## La3Ga2Ge3 (space group I4cm, tetragonal)
r2SCAN results
volume per atom: 24.6 Å³/atom

## In2GaAl2Sb5 (space group I-4m2, tetragonal)
OFR2 results
volume per atom: 31.0 Å³/atom

## CsRbSeF6 (space group P3m1, trigonal)
r2SCAN results
volume per atom: 17.8 Å³/atom

## La2Pt3Ga5 (space group Ibam, orthorhombic)
r2SCAN results
volume per atom: 19.4 Å³/atom

## MgGeN2 (space group R-3m, rhombohedral)
HSE06 results
volume per atom: 13.9 Å³/atom

## HfZr2C2 (space group R-3m, rhombohedral)
r2SCAN results
volume per atom: 15.4 Å³/atom

## Cs2PbPdF6 (space group Fm-3m, cubic)
r2SCAN results
volume per atom: 19.4 Å³/atom

## TiTaAl2 (space group Pmmm, orthorhombic)
LDA results
volume per atom: 15.6 Å³/atom

## SrPdO3 (space group P63mc)
PBEsol results
volume per atom: 13.7 Å³/atom

## Zr3W (space group Immm, orthorhombic)
EAM (force field) results
volume per atom: 20.8 Å³/atom

## LaSn2Sb (space group P4/mmm, tetragonal)
MACE-MPA-0 (machine-learned potential) results
volume per atom: 28.0 Å³/atom

## NbVBr6 (space group Fm-3m)
PET-OMat-S (machine-learned potential) results
volume per atom: 35.3 Å³/atom